DFT results

- monoclinic MgGa4O7 in C2/c: r2SCAN heat capacity per unit mass at constant volume and 298 K 0.526 kJ/(kg K)
- Sr2GeO4 in I4/mmm: r2SCAN heat capacity per unit mass at constant volume and 298 K 0.453 kJ/(kg K)